Calculations on double perovskite Cs$_{2}$AgInF$_{6}$ with DFT-PBEsol yield a volume of the unit cell of 732.0 Å³, a number of formula units Z of 4 and a volume per atom of 18.30 Å³. Calculations on BaSr2Bi2O6 in I4/mmm with r2SCAN+D3(BJ)-ATM yield a volume of the unit cell (Z = 2) of 400.5 Å³. With DFT (LDA), we obtain for 3R-WS$_{2}$ a volume of the unit cell (hexagonal axes, Z = 3) of 151.4 Å³. Calculations on NaAu$_{4}$Zn$_{2}$ in I4/mmm with DFT-r2SCAN yield a volume of the unit cell (14 atoms) of 247.4 Å³. With r2SCAN+D3(BJ), we obtain for PdPt2NiS8 in C2/m a volume of the unit cell (Z = 2) of 455.1 Å³. With DFT-PBE, we obtain for InAlN$_{2}$ in I$\bar{4}$2d a volume of the unit cell of 208.8 Å³ and a number of formula units Z of 4. With vdW-DF2, we obtain for Si$_{2}$HCl$_{5}$ in P2$_{1}$/c a volume of the unit cell of 831.8 Å³ and a number of atoms in the cell of 32. With PET-OMat-S (machine-learned potential), we obtain for Ba in Fm$\bar{3}$m a volume of the unit cell (4 atoms) of 261.5 Å³. With vdW-DF-cx, we obtain for zinc-blende SrO a volume of the unit cell of 171.5 Å³ and a number of atoms in the cell of 8. With DFT-PBE, we obtain for MoSi in P2$_{1}$3 a volume of the unit cell of 116.1 Å³ and a number of atoms in the cell of 8. With r2SCAN+rVV10, we obtain for Ni$_{7}$Ag in Fm$\bar{3}$m a volume of the unit cell (Z = 4) of 359.7 Å³. Calculations on Sr$_{3}$LaCo$_{2}$H$_{12}$ in Pn$\bar{3}$m with DFT-r2SCAN yield a volume of the unit cell of 402.8 Å³, a number of formula units Z of 2 and a volume per atom of 11.19 Å³. With r2SCAN+rVV10, we obtain for ZrCu$_{2}$Zn in Fm$\bar{3}$m a volume of the unit cell (Z = 4) of 231.0 Å³. Calculations on SrMg$_{2}$N$_{2}$ in P$\bar{3}$m1 with DFT-PBE yield a volume of the unit cell (5 atoms) of 73.30 Å³. With DFT-PBEsol, we obtain for Gd3RbTl2S6 in C2/m a volume of the unit cell of 624.1 Å³, a number of formula units Z of 2 and a volume per atom of 26.00 Å³. With SevenNet-l3i5 (machine-learned potential), we obtain for PrVO$_{3}$ in Pm$\bar{3}$m a volume of the unit cell (5 atoms) of 61.20 Å³ and a volume per atom of 12.24 Å³. With DFT-HSE06, we obtain for SrCaSnGeSe$_{4}$ in P2/m a volume of the unit cell (8 atoms) of 217.3 Å³ and a volume per atom of 27.16 Å³. Calculations on GeSn$_{2}$ in P3m1 with DFT-PBEsol yield a volume of the unit cell (Z = 4) of 370.2 Å³. With r2SCAN+rVV10, we obtain for Au$_{2}$SnO$_{4}$ in P1 a volume of the unit cell of 195.3 Å³ and a number of formula units Z of 2. With DFT (LDA), we obtain for NaCl-type ZnS a volume of the unit cell of 122.1 Å³ and a number of atoms in the cell of 8. With DFT-r2SCAN, we obtain for V$_{5}$WRu$_{4}$ in P4/mmm a volume of the unit cell of 135.5 Å³ and a number of atoms in the cell of 10. Calculations on Ag$_{2}$PtZrO$_{5}$ in C2/m with DFT-r2SCAN yield a volume of the unit cell (36 atoms) of 473.4 Å³. Calculations on Ca$_{4}$Po$_{3}$S in Pm$\bar{3}$m with DFT-r2SCAN yield a volume of the unit cell (8 atoms) of 257.8 Å³. Calculations on TaRu$_{2}$Al in P4/mmm with DFT-PBEsol yield a volume of the unit cell of 57.94 Å³ and a number of atoms in the cell of 4.